Simulation summary

1. Ba3CaPd [Cm]: r²SCAN magnetic moment 0.00 μB per formula unit
2. orthorhombic CaIrPt [Imma]: r²SCAN total magnetic moment 0.1 μB/formula unit